Calculations on Ti on Ta's site in Sr2NdTaO6 (space group P21/c) (in the growth that favours it most) with r2SCAN with HSE06 band edges (remark: further charges may be stable) yield a defect formation energy with E_F halfway between the VBM and CBM of 0.52 eV.